Calculated properties

Within r²SCAN, C3 P1 Zr4 (R-3m, rhombohedral) is found to have a cell volume (hexagonal axes) of 344.8 Å³ and a number of atoms in the cell of 24.
C1 Si2 (I-4m2, tetragonal) was studied in PET-MAD-S 1.6 (machine-learned potential), where its cell volume (12 atoms) equals 153.7 Å³.
C3 Co1 N1 P2 Sr3 (Pm, monoclinic) was studied in r²SCAN, where its cell volume (20 atoms) equals 419.6 Å³.
Ti3Ru3AsP2 (P3) was studied in r2SCAN+rVV10, where its cell volume (18 atoms) equals 251.8 Å³ and its volume per atom equals 13.99 Å³.
Within r2SCAN+D3(BJ), Cu3 Sb1 Te4 (I-42m, tetragonal) is found to have a cell volume (16 atoms) of 437.5 Å³ and a volume per atom of 27.34 Å³.
Within r2SCAN+U, Li5Cr3O8 (P43212) is found to have a cell volume (64 atoms) of 540.8 Å³.
Within SCAN+rVV10, Hg1 S4 Zn3 (P-43m, cubic) is found to have a cell volume of 164.8 Å³, a number of atoms in the cell of 8 and a volume per atom of 20.60 Å³.
Within MEAM (force field), bcc Mo is found to have a cell volume (2 atoms) of 31.15 Å³.
Within r²SCAN, Ag1 Ga1 Sn2 (P4/mmm, tetragonal) is found to have a cell volume (Z = 1) of 89.28 Å³.
Cu2 In1 Y2 (Immm, orthorhombic) was studied in HSE, where its cell volume equals 214.5 Å³ and its number of formula units Z equals 2.
Within BLYP, SrCu2Sn2 (C2/m) is found to have a cell volume of 245.7 Å³ and a number of formula units Z of 2.
Ag1 Sb1 Te2 (R3m, rhombohedral) was studied in r2SCAN+rVV10, where its cell volume (hexagonal axes, Z = 3) equals 377.4 Å³ and its volume per atom equals 31.45 Å³.
cubic LaAlO3 (Pm-3m) was studied in GGA-PBEsol, where its cell volume equals 53.82 Å³ and its number of atoms in the cell equals 5.
Within HSE, Al1 As2 In1 O1 Rb2 (P1, triclinic) is found to have a cell volume of 183.4 Å³ and a number of formula units Z of 1.
Cu1 W2 (P6₃/mmc, hexagonal) was studied in GGA-PBEsol, where its cell volume (Z = 2) equals 85.56 Å³.
Au1 In1 (P4/mmm, tetragonal) was studied in GGA-PBE, where its cell volume (2 atoms) equals 42.91 Å³.
Within r²SCAN, Cu1 In1 Ni1 Sn2 (P3m1, trigonal) is found to have a cell volume (5 atoms) of 97.18 Å³.
As4 Cd1 Ge1 Hg1 Sn1 (I-4, tetragonal) was studied in r2SCAN+rVV10, where its cell volume equals 423.8 Å³ and its number of atoms in the cell equals 16.
Within RPBE, SnSiO4 (F-43m) is found to have a cell volume of 558.4 Å³ and a number of formula units Z of 4.
Within LDA, Co1 Ge2 (Cmce, orthorhombic) is found to have a cell volume (24 atoms) of 327.6 Å³.
Within PET-OMat-S (machine-learned potential), YFe6Si6 (P6/mmm) is found to have a cell volume of 164.7 Å³ and a number of atoms in the cell of 13.
Mo1 Ta6 (I4/mmm, tetragonal) was studied in WC, where its cell volume (14 atoms) equals 243.0 Å³ and its volume per atom equals 17.36 Å³.
Within r²SCAN, Al1 Co1 Ta1 (P-62m, hexagonal) is found to have a cell volume of 127.4 Å³, a number of formula units Z of 3 and a volume per atom of 14.15 Å³.
Mg6 N16 Ti9 (P2/m, monoclinic) was studied in r²SCAN, where its cell volume equals 312.8 Å³ and its number of atoms in the cell equals 31.
Within GGA-PBE, Cr1 Si1 (F-43m, cubic) is found to have a cell volume (Z = 4) of 164.0 Å³.
Within PBEsol+D3(BJ), Suzuki phase Na₆CdCl₈ is found to have a cell volume (60 atoms) of 1331 Å³ and a volume per atom of 22.18 Å³.
C2 K2 Pt1 (P-3m1, trigonal) was studied in r²SCAN, where its cell volume (5 atoms) equals 118.8 Å³ and its volume per atom equals 23.76 Å³.
Within r2SCAN+U, F6 K3 Ni1 (I4/m, tetragonal) is found to have a cell volume (Z = 2) of 312.6 Å³.
Ir1 Mg1 Nd4 (F-43m, cubic) was studied in GGA-PBEsol, where its cell volume (96 atoms) equals 2726 Å³.
Within PET-OMat-S (machine-learned potential), Mg2 Mn1 N3 (P-1, triclinic) is found to have a cell volume (Z = 2) of 144.7 Å³.
Within PET-OMat-S (machine-learned potential), Nb4 Si4 Ta3 Ti1 (C2/m, monoclinic) is found to have a cell volume of 399.3 Å³ and a number of formula units Z of 2.
Y4PNS2 (P2/m) was studied in LAK, where its cell volume equals 164.5 Å³, its number of formula units Z equals 1 and its volume per atom equals 20.56 Å³.